Calculated properties

Calculations on Hf2Zr2S3Se5 (P3m1) with LDA yield a unit-cell volume of 273.3 Å³ and a number of formula units Z of 1. Calculations on TiBiSc2O6 (R3) with PBEsol yield a volume of the unit cell (hexagonal axes, 30 atoms) of 369.1 Å³ and a volume per atom of 12.30 Å³. With r2SCAN, we obtain for Mg2AlO2(BO3) (P2/m) a unit cell volume (Z = 2) of 165.4 Å³. Calculations on ZnCdSSe (Cm) with r²SCAN+D3(BJ)-ATM yield a conventional cell volume of 379.3 Å³, a number of atoms in the cell of 16 and a volume per atom of 23.70 Å³. Calculations on PtVSbS6 (P2/m) with HSE06+D3 yield a cell volume V of 688.0 Å³ and a number of formula units Z of 4. With PET-OMAD-S (machine-learned potential), we obtain for Cs3KTe2 (P-4m2) a unit cell volume of 322.5 Å³ and a number of atoms in the cell of 6. Calculations on Sr7Y6SF30 (R-3) with r2SCAN yield a cell volume (hexagonal axes) of 1777 Å³ and a number of atoms in the cell of 132. Calculations on AlVO4 (P2/c) with PET-OMat-S (machine-learned potential) yield a unit cell volume of 113.7 Å³, a number of atoms in the cell of 12 and a volume per atom of 9.473 Å³.